DFT results

LDA gives MgLaNS (space group P4/mmm) a formation energy per atom of -1.41 eV/atom.

r2SCAN+rVV10 gives Li5GeS2 (space group P-3m1) a formation energy per atom of -1.19 eV/atom.

LDA gives rhombohedral Zn2CaBa (space group R3m, no. 160) (remark: doubtful: it includes the strain energy of another functional's geometry) a formation energy per atom of -0.14 eV/atom.

HSE06 gives SrGeTe2 (space group R-3m) (remark: doubtful: it includes the strain energy of another functional's geometry) a formation energy per atom of -0.90 eV/atom.

HSE06 predicts that rhombohedral AuIn4Sb5 (space group R3m, no. 160) has a formation energy per atom of -0.09 eV/atom.

HSE06 gives cubic Al8PtPd3 (space group Pm-3m, no. 221) (remark: doubtful: it includes the strain energy of another functional's geometry) a formation energy per atom of -0.79 eV/atom.

r2SCAN+rVV10 gives monoclinic HfAuBiTe4 (space group Cm, no. 8) (no spin) a formation energy per atom of -0.46 eV/atom.

r2SCAN predicts that Al3BC3 (space group Imm2) has a formation energy per atom of 0.00 eV/atom.

r2SCAN predicts that orthorhombic InMg2Y2 (space group Cmmm, no. 65) has a formation energy per atom of -0.26 eV/atom.

r2SCAN+rVV10 gives trigonal MgErRbCl6 (space group P-31c, no. 163) a formation energy per atom of -2.48 eV/atom.

MACE-MPA-0 (machine-learned potential) predicts that cubic AlNiP (space group F-43m, no. 216) has a formation energy per atom of -0.51 eV/atom.

HSE06 predicts that rhombohedral ZnBa2Si (space group R3m, no. 160) has a formation energy per atom of -0.33 eV/atom.

rev-vdW-DF2 predicts that ilmenite TiFeO3 (space group R-3, no. 148) has a formation energy per atom of -2.38 eV/atom. When it is measured, the formation enthalpy is -288.5 kcal/mol (ilmenite).

r2SCAN+rVV10 gives Cs2Tb2NpSe6 (space group C2/m) a formation energy per atom of -1.94 eV/atom.

PBEsol gives hexagonal SnZr2 (space group P63/mmc, no. 194) a formation energy per atom of -0.55 eV/atom.

r2SCAN+rVV10 gives HgTa2S4 (space group P1) a formation energy per atom of -1.04 eV/atom.

PBEsol gives orthorhombic Zn4BeSe4Te (space group Imm2, no. 44) a formation energy per atom of -0.60 eV/atom.

HSE06+D3 predicts that rhombohedral TiGe2N4 (space group R-3m, no. 166) has a formation energy per atom of -0.62 eV/atom.

PBEsol+D3(BJ) gives Mg8In (space group I4/mmm) (remark: doubtful: it includes the strain energy of another functional's geometry) a formation energy per atom of -0.03 eV/atom.

PBEsol gives Ag2SiTe3 (space group P21/c) a formation energy per atom of -0.02 eV/atom.

r2SCAN gives hexagonal Au2CoZr6 (space group P-62m, no. 189) a formation energy per atom of -0.34 eV/atom.

r2SCAN predicts that LuPtGe (space group Pnma) has a formation energy per atom of -1.18 eV/atom.

PBEsol+D3 gives trigonal Al2CaGe2O8 (space group P-3, no. 147) a formation energy per atom of -2.50 eV/atom.

SevenNet-l3i5 (machine-learned potential) predicts that monoclinic Zn7S4TeSe2 (space group Cm, no. 8) has a formation energy per atom of -0.71 eV/atom.